Computed values

According to r2SCAN meta-GGA, MgBe3O4 (Cm) has an αV/3 (300 K) of 5.785 ×10⁻⁶ K⁻¹, a Grüneisen γ(300 K) of 1.057, an isobaric heat capacity at 300 K of 119.20 J/(mol K) and a S_298.15 of 78.120 J/(mol K).